First-principles data

Q: What does HSE12s give for Al₃NiTi₂ (P6₃/mmc, no. 194)?
A: The total magnetic moment is 3.03 μB per formula unit.

Q: What does optB86b-vdW give for VMnSe₃ (P2₁/m, no. 11)?
A: The total magnetic moment is 0.00 μB per formula unit.

Q: What does DFT (PBE) give for GaFe₃P (Pm-3m, no. 221) (remark: another spin order may be lower)?
A: The total magnetic moment is 6.05 μB per formula unit.

Q: What does r2SCAN meta-GGA give for ZnEu₂H₄Br₂ (C2/c, no. 15)?
A: The total magnetic moment is 14.00 μB per formula unit.

Task: estimate the r2SCAN meta-GGA result for RuBi₃O₇ (C222₁, no. 20).
Answer: total magnetic moment 0.00 μB per formula unit

Task: estimate the r2SCAN meta-GGA result for NbTiGe₄ (F222, no. 22).
Answer: total magnetic moment 0.00 μB per formula unit

Task: estimate the DFT (PBE) result for Cs4BiCl (I41/a).
Answer: total magnetic moment 0.00 μB per formula unit

Task: estimate the DFT-LDA result for Rh₅Mn (Cmmm, no. 65).
Answer: total magnetic moment 2.04 μB per formula unit

Q: What does r2SCAN+rVV10 give for GaGeAsTe (R3m)?
A: The total magnetic moment is 0.00 μB per formula unit.

Q: What does r2SCAN meta-GGA give for Os₂V (I4₁/amd, no. 141)?
A: The total magnetic moment is 0.00 μB per formula unit.

Task: estimate the r2SCAN meta-GGA result for Mn₂Li₁₄O₉ (P-3, no. 147) (remark: another spin order may be lower).
Answer: total magnetic moment 10.0 μB per formula unit

Q: What does r2SCAN meta-GGA give for Sn₂CuY (P4/nmm, no. 129)?
A: The total magnetic moment is 0.00 μB per formula unit.

Task: estimate the r2SCAN meta-GGA result for Ir₈YLuB₈ (P-4m2, no. 115).
Answer: total magnetic moment 0.00 μB per formula unit

Task: estimate the r2SCAN meta-GGA result for Cu₄Pt₅Co (P4/mmm, no. 123).
Answer: total magnetic moment 2.84 μB per formula unit

Q: What does r2SCAN meta-GGA give for Al₂PdRhFe₂Ti₂ (P-4m2, no. 115) (remark: another spin order may be lower)?
A: The total magnetic moment is 1.00 μB per formula unit.

Q: What does DFT (PBEsol) give for CaAlMn2Bi4 (Pmm2)?
A: The total magnetic moment is 0.00 μB per formula unit.